Values from experiment

compound, source, unit-cell volume [Å³]
"AlPO4 (α-quartz structure, P3121, 18 atoms per cell, 373 K, diffraction)", measured, 232
"Cr2Hf (C15 Cu2Mg type, Fd-3m, Z = 8, marked 1200°)", measured, 366